First-principles data

With DFT-r2SCAN, we obtain for B<sub>2</sub>Fe<sub>2</sub>Hf (space group I4/mmm) a μ<sub>0M</sub> of 0.88 T and a spin polarization of the density of states at the Fermi level of 14 %.

With DFT-r2SCAN, we obtain for B<sub>12</sub>Cs<sub>2</sub>H<sub>12</sub> (space group Fm-3) a 5p orbital population per Cs atom (occupied states) of 6.0, a band center ε_5p − E<sub>VBM</sub> of occupied Cs states of -5.97 eV, a 2p orbital population per B atom (occupied states) of 2.4, a band center ε_2p − E<sub>VBM</sub> of occupied B states of -2.08 eV, a 1s orbital population per H atom (occupied states) of 1.0 and a band center ε_1s − E<sub>VBM</sub> of occupied H states of -2.25 eV.

With DFT-r2SCAN, we obtain for AuIn<sub>7</sub> (space group Fm-3m) an elastic constant C<sub>11</sub> of 52.4 GPa, an elastic constant C<sub>12</sub> of 44.1 GPa and an elastic constant C<sub>44</sub> of 4.7 GPa.

With r2SCAN+rVV10 with HSE06 band edges, we obtain for a selenium monovacancy (V<sub>Se</sub>) in AlAsCdSe (space group R3m) (optimal growth conditions for forming the defect) an E<sub>f</sub>(q = +2, E<sub>F</sub> = E<sub>VBM</sub>) of 0.32 eV, an E<sub>f</sub>(q = +1, E<sub>F</sub> = E<sub>VBM</sub>) of 1.01 eV, an E<sub>f</sub>(q = 0, E<sub>F</sub> = E<sub>VBM</sub>) of 1.11 eV, an E<sub>f</sub>(q = -1, E<sub>F</sub> = E<sub>VBM</sub>) of 3.15 eV and an E<sub>f</sub>(q = -2, E<sub>F</sub> = E<sub>VBM</sub>) of 5.22 eV.